Computed values

| crystal | space group | case | functional | remark | result |
|---|---|---|---|---|---|
| PtRu | R-3m, No. 166 | cell parameters taken from PtCu | DFT-PBEsol | - | average DOS within approximately ±0.2 eV of the Fermi level 1.181 states/eV per atom; average Fermi velocity 5.214 10⁵ m/s; directionally averaged bare plasma frequency 8.915 eV; ωp (basal plane) 8.784 eV; Drude plasma frequency for light polarized along c 9.172 eV; orientationally averaged ρλ figure of merit 3.925 10⁻¹⁶ Ω m² |
| YCl3·6H2O | P2/c | - | r2SCAN+rVV10 | - | conduction-band density-of-states effective mass 0.49 m_e; Nc at 300 K 8.7e+18 per cm³; CB1–CB2 separation 0.43 eV; effective mass of a hole (m*h) 13 m_e; density of states effective mass of holes 16 m_e; 300 K effective density of valence-band states NV 1.5e+21 per cm³ |
| CuHg2AlTe4 | Pmn21 | Al on Cu's site, in the growth that favours it most | r2SCAN+rVV10 with HSE06 band edges | further charges may be stable | E_form (EF at midgap) 0.95 eV |
| Ag2HgGeTeSe3 | Cm, No. 8 | - | GW (G0W0 from HSE06) | - | quasiparticle weight at the valence band maximum 0.72; quasiparticle renormalization factor Z at the CBM 0.74 |
| BaAg4Al6 | P-6m2, No. 187 | - | DFT-r2SCAN | - | CIE L* 84; CIELAB a* 3; CIELAB b* 1; CIELAB chroma C* 3 |
| Sc2Zn15Al2 | R-3m, No. 166 | - | DFT-r2SCAN | - | DOS(EF) 0.19 per eV per atom |
| hexagonal CaIn2P2 (0001) grown on cubic BaSnO3 (100), fit 2 | - | - | r2SCAN+rVV10 with HSE06 band edges | - | band offset VBM(CaIn2P2) − VBM(BaSnO3) 2.83 eV; band offset CBM(CaIn2P2) − CBM(BaSnO3) 1.39 eV |
| CoNi2Cd3 | P4/mmm | on the lattice of CoNi2Ga3 | DFT-PBEsol | - | average DOS within approximately ±0.2 eV of the Fermi level 0.570 states/eV per atom |
| LaTiTe3 | C2/m, No. 12 | - | r2SCAN+rVV10 | - | La 5d electron count per atom (filled states) 2.0; La 4f electron count per atom (filled states) 0.2; band center ε_4f − EF of occupied La states -1.81 eV; Ti 3d electron count per atom (filled states) 2.8; band center ε_3d − EF of occupied Ti states -1.84 eV; Te 5s electron count per atom (filled states) 1.7 |
| CaIrAl4 | Pmma, No. 51 | - | DFT-r2SCAN | - | average QTAIM atomic volume of Ca 14.1 Å^3; average QTAIM atomic volume of Ir 41.7 Å^3; average QTAIM atomic volume of Al 14.0 Å^3 |
| trigonal V6C5 | - | T/K = 600 | DFT-r2SCAN | - | cutoff frequency for 50% of the phonon heat transport 136 cm^-1; cutoff frequency for 90% of the phonon heat transport 196 cm^-1 |
| cubic Ge (110) grown on tetragonal MgAs4 (100) | - | - | r2SCAN+rVV10 with HSE06 band edges | - | band offset VBM(Ge) − VBM(MgAs4) 0.45 eV; band offset CBM(Ge) − CBM(MgAs4) -0.28 eV |
| Li5Zn2GaN4 | I-4 | N vacancy | the study of a defect in HSE06 (with r2SCAN's lattice and size correction) | - | depth of the defect donor level from the conduction band edge (HSE06 hybrid functional) 0.14 eV; distance of the deepest anion-vacancy transition level from the closest band edge in HSE06 0.40 eV |
| HfZrTiNi4As3P | Pm, No. 6 | (001) biaxial strain, ε = +2% | DFT-PBEsol | doubtful: the average over energy may be far from the value at the Fermi level itself, and can even change the other way | average DOS within approximately ±0.4 eV of the Fermi level 0.424 states/eV per atom |
| Ni8Ge (110) surface | I4/mmm, No. 139 | Ni2Ge termination above 3 Ni | DFT-r2SCAN | - | WF 4.77 eV |
| BiCuPdSe3 | P212121 | Se vacancy, site 4a at 0.23 0.13 0.91, in the growth that favours it most | r2SCAN with HSE06 band edges | further charges may be stable | E_form (EF at midgap) 1.57 eV |